First-principles data

* rhombohedral ZnAl₄As₄Se in R3m: r²SCAN unit cell volume (hexagonal axes, Z = 3) 685.8 Å³
* orthorhombic CrZrO₃ in Pnma: PET-OMat-S (machine-learned potential) (remark: not the ground state) unit cell volume (20 atoms) 248.9 Å³, volume per atom 12.45 Å³